Computed values

| Crystal | Space group | Theory | N(E<sub>F</sub>) [per eV per atom] |
|---|---|---|---|
| SrPdGaSi2 | I-4m2 | r²SCAN | 0.23 |
| CaY<sub>2</sub>Si<sub>2</sub> | P4/mbm, #127 | r²SCAN | 0.34 |
| La<sub>2</sub>IrPd | Amm2, #38 | r²SCAN | 0.53 |
| WCoB | Pnma, #62 | r²SCAN | 0.20 |
| La<sub>5</sub>Pt<sub>2</sub>Bi | I4/mcm, #140 | r²SCAN | 0.86 |
| La<sub>3</sub>HfP<sub>4</sub> | Cmmm, #65 | r²SCAN | 0.24 |
| LaFe<sub>2</sub>SiC | Cmcm, #63 | r²SCAN | 0.39 |
| V<sub>6</sub>AuAl | Pm-3, #200 | r²SCAN | 1.20 |
| BaNiPaSe<sub>4</sub> | P2<sub>1</sub>/m, #11 | r²SCAN+rVV10 | 0.25 |
| La5GeS5 | C2/m | r²SCAN+rVV10 | 0.25 |
| Mg<sub>12</sub>In<sub>3</sub>Al | P4/mmm, #123 | r²SCAN | 0.37 |
| Pd<sub>7</sub>SnSb<sub>2</sub> | I4/mmm, #139 | r²SCAN | 0.27 |
| Ag<sub>3</sub>AuZn | C2/m, #12 | r²SCAN | 0.25 |
| WCoP<sub>2</sub> | P6<sub>3</sub>/mmc, #194 | r²SCAN | 0.47 |
| InSnSe | P-3m1, #164 | r²SCAN+rVV10 | 0.066 |
| Ni6GeSb | P4/mmm | r²SCAN | 0.45 |
| HoMnB4 | Pbam | r²SCAN | 0.29 |
| LaIr<sub>2</sub>B<sub>2</sub>N | I4/mmm, #139 | r²SCAN | 0.16 |
| La2Au3InGa4 | P-4m2 | r²SCAN | 0.36 |
| Pd12GaSn3 | P4/mmm | r²SCAN | 0.59 |
| Sc<sub>8</sub>CP<sub>3</sub>S<sub>4</sub> | R-3m, #166 | r²SCAN | 0.33 |
| CaAuGaAl | Amm2, #38 | r²SCAN | 0.26 |
| Sc5Zr | Cm | r²SCAN | 0.90 |
| Mg<sub>5</sub>AuGa<sub>4</sub> | P4/mmm, #123 | r²SCAN | 0.32 |
| Mg<sub>3</sub>PtIn<sub>3</sub> | P6<sub>3</sub>/mmc, #194 | r²SCAN | 0.31 |
| Ni<sub>5</sub>AlSb | P4/mmm, #123 | r²SCAN | 0.33 |
| PaCoP | P-3m1, #164 | r²SCAN | 0.69 |
| Ti<sub>3</sub>Cu<sub>4</sub> | I4/mmm, #139 | r²SCAN | 0.35 |
| Sc3Pd4P4 | Immm | r²SCAN | 0.27 |
| WFe5Al4 | P4/mmm | r²SCAN | 0.52 |
| Y2MgAl2 | Cmmm | r²SCAN | 0.70 |
| Fr4Ag3F10 | I4/mmm | r²SCAN | 0.22 |